Tc₅Si₃ (I4/mcm), spin-orbit: if heavy by r2SCAN with the coupling to phonons => r2SCAN electronic specific heat coefficient γ, including any spin-orbit correction 30.34 mJ/(mol K²)
LaScSi3 (Cmcm) by r2SCAN with the coupling to phonons => r2SCAN electronic specific heat coefficient γ, including any spin-orbit correction 6.29 mJ/(mol K²)
V₂RuSi (Pma2), spin-orbit: if heavy by r2SCAN with the coupling to phonons => r2SCAN electronic specific heat coefficient γ, including any spin-orbit correction 7.74 mJ/(mol K²)
ScIn₂S₄ (Imma), spin-orbit: if heavy by r2SCAN with the coupling to phonons => r2SCAN electronic specific heat coefficient γ, including any spin-orbit correction 14.11 mJ/(mol K²)